Calculated properties

formula	space group	system	theory	remark	thermopower at 300 K for a doping level of 1e+18 cm⁻³ [μV K⁻¹]	thermopower at 300 K for a doping level of 1e+19 cm⁻³ [μV K⁻¹]	thermopower at 300 K for a doping level of 1e+20 cm⁻³ [μV K⁻¹]	thermopower at 300 K for a doping level of 1e+21 cm⁻³ [μV K⁻¹]
ordered PtTe$_{0.5}$Se$_{1.5}$	C2/m	electron carriers	r2SCAN + spin-orbit coupling	The undoped crystal's own electrons and holes change the coefficient by 10 μV/K or more up to 10¹⁹ per cm³ at 300 K, up to 10²⁰ at 600 K and up to 10²⁰ at 900 K, and the second set's often at heavier doping and lower temperature too. Those values hang on the gap, and on giving electrons and holes the same relaxation time. r2SCAN usually makes a gap too narrow. HSE06 gives these bands a gap of 0.30 eV	-75	-152	-135	-51